Simulation summary

Compound  Space group  Case  Functional  min. optical phonon freq. at Γ (imag. as negative) [cm⁻¹]
GeSi9C2  Pmm2  +1.6% uniaxial strain along [100]  DFT-PBEsol  78.49